| Crystal | Space group | Theory | Result |
|---|---|---|---|
| millerite-type nickel selenide | - | GGA-PBEsol | unit cell volume (hexagonal axes, 18 atoms) 275.3 Å³ |
| RbNaCdO2 | C2/c | MACE-MPA-0 (machine-learned potential) | cell volume V (20 atoms) 379.9 Å³ |
| CoPtSnO6 | P42nm | r2SCAN+U | conventional cell volume (18 atoms) 198.5 Å³ |
| YAs₂P₃ | P2₁/m, #11 | r²SCAN | unit cell volume 264.6 Å³; number of atoms in the cell 12; volume per atom 22.05 Å³ |
| Ag₇Pt | C2/m, #12 | HSE06 | unit cell volume (Z = 2) 276.1 Å³ |
| InGaPAs | R3m | GFN1-xTB (tight binding) | unit cell volume (hexagonal axes) 293.1 Å³; number of formula units Z 3 |
| Na2TaBr6 | Fm-3m | r²SCAN | cell volume V 1101 Å³; number of atoms in the cell 36 |
| Be2Zn2SeSTe2 | P3m1 | optB88-vdW+U | conventional cell volume 178.1 Å³; number of formula units Z 1 |
| BeCdPb₂As₄ | I4̄, #82 | GGA-PBEsol | unit cell volume (Z = 2) 415.9 Å³ |
| Ba₂NbSnO₆ | Fm3̄m, #225 | GGA-PBEsol | conventional cell volume (Z = 4) 589.6 Å³ |
| hexagonal vanadium diboride | - | GGA-PBE | cell volume (Z = 1) 23.65 Å³ |
| KGeBrF₂ | Cmcm, #63 | r2SCAN+rVV10 | unit cell volume (Z = 4) 397.8 Å³ |
| Ti₂CrN₃ | C2/c, #15 | GGA-PBEsol | volume of the unit cell (Z = 4) 215.6 Å³ |
| silver(II) nitrate (Ag(NO₃)₂) | C2/c, #15 | r2SCAN+D4 | conventional cell volume (Z = 4) 499.0 Å³; volume per atom 13.86 Å³ |
| Mn₆PtGa | P6̄m2, #187 | r²SCAN | unit-cell volume 117.7 Å³; number of formula units Z 1; volume per atom 14.71 Å³ |
| CoWP | Pnma, #62 | GGA-PBEsol | cell volume V 142.3 Å³; number of formula units Z 4 |